Computed values

DFT-LDA run on K2NiF4-type CdCl4Cs2 finished: unit cell volume = 429.0 Å³, number of formula units Z = 2
HSE06 hybrid DFT run on AcLuS3 (Cmcm) finished: volume of the conventional unit cell = 495.6 Å³, number of formula units Z = 4, volume per atom = 24.78 Å³
r2SCAN meta-GGA run on Na13Nb4O17 (P-1) finished: unit cell volume (Z = 1) = 409.7 Å³, volume per atom = 12.05 Å³
GFN1-xTB (tight binding) run on CGe3Si2 (Cm, monoclinic) finished: cell volume (24 atoms) = 487.0 Å³
DFT-LDA run on InAl4GaN6 (P3m1) finished: conventional cell volume (Z = 1) = 134.1 Å³, volume per atom = 11.17 Å³
r2SCAN+D3(BJ) run on Al2As4In3P (Imm2, orthorhombic) finished: cell volume V = 503.4 Å³, number of formula units Z = 2
BLYP+D3 run on Ba4ClF7 (Pm, monoclinic) finished: unit cell volume (12 atoms) = 255.0 Å³
DFT-LDA run on InSb2Te (P-3m1, trigonal) finished: volume of the conventional unit cell = 253.6 Å³, number of atoms in the cell = 8, volume per atom = 31.70 Å³
DFT (PBEsol) run on Ag3CuLiZn4 (Imm2, orthorhombic) finished: conventional cell volume = 258.2 Å³, number of formula units Z = 2
PBE+D3(BJ) run on Mo2SSe3 (P2/m, monoclinic) finished: cell volume V = 229.5 Å³, number of formula units Z = 2
DFT (PBEsol) run on Cd2MgTe4Zn (P-42m, tetragonal) finished: conventional cell volume = 258.5 Å³, number of formula units Z = 1, volume per atom = 32.31 Å³
PET-OMat-S (machine-learned potential) run on CePdAl3 (I4mm) finished: unit cell volume (Z = 2) = 197.9 Å³, volume per atom = 19.79 Å³
r2SCAN meta-GGA run on Hf6N8Sc (Fm-3m, cubic) finished: conventional cell volume (60 atoms) = 721.8 Å³, volume per atom = 12.03 Å³
PET-OMat-S (machine-learned potential) run on CoGaMoRh5 (Pmmm, orthorhombic) finished: cell volume = 110.3 Å³, number of atoms in the cell = 8, volume per atom = 13.79 Å³
PET-OMAD-S (machine-learned potential) run on Heusler HfPd2Al (Fm-3m) finished: unit cell volume = 256.4 Å³, number of atoms in the cell = 16
r2SCAN meta-GGA run on Ba3MoS6 (C2) finished: unit cell volume = 4512 Å³, number of atoms in the cell = 160